DFT results

CuPt-ordered In2PAs (R3m) | PET-MAD-S 1.6 (machine-learned potential) | unit cell volume (hexagonal axes) 324.4 Å³ | number of formula units Z 3
CaZnO2 (P-4m2) | DFT-PBEsol | unit cell volume (4 atoms) 51.92 Å³
TaZr2C2 (C2/c, monoclinic) | DFT-r2SCAN | unit cell volume 295.6 Å³ | number of atoms in the cell 20 | volume per atom 14.78 Å³
SnGe2Si5 (P3m1) | DFT-PBEsol | volume of the unit cell 177.4 Å³ | number of atoms in the cell 8
Al3Cu2Ru (P-3m1, trigonal) | PET-OMat-S (machine-learned potential) | volume of the unit cell (Z = 1) 80.06 Å³ | volume per atom 13.34 Å³
half-Heusler CdLiAs (F-43m, cubic) | PET-OMat-S (machine-learned potential) | conventional cell volume 255.3 Å³ | number of formula units Z 4
A15 Nb3Si (Pm-3n) | DFT-r2SCAN | unit cell volume (Z = 2) 132.5 Å³ | volume per atom 16.56 Å³
Sn3CdZn2Sr3Ba3 (Imm2, orthorhombic) | DFT-r2SCAN | unit cell volume (Z = 2) 830.9 Å³
MnPdF6 (R-3) | DFT-PBE | volume of the conventional unit cell (hexagonal axes) 321.8 Å³ | number of formula units Z 3
CdIrF6 (R-3) | DFT (LDA) | conventional cell volume (hexagonal axes) 288.8 Å³ | number of atoms in the cell 24
Sn3Pd8 (C2/m, monoclinic) | r2SCAN+D3(BJ)-ATM | cell volume V 353.8 Å³ | number of atoms in the cell 22
CaNaHO (P21/m, monoclinic) | r2SCAN+rVV10 | volume of the conventional unit cell 1090 Å³ | number of atoms in the cell 80